Calculated properties

| Crystal | Space group | Theory | Intrinsic thermopower at 600 K with a scattering rate proportional to the density of states [uV/K] | Intrinsic thermopower at 900 K with a scattering rate proportional to the density of states [uV/K] |
|---|---|---|---|---|
| La4N2SeTe2 | C2/m | HSE06 with spin–orbit coupling | 550 | 194 |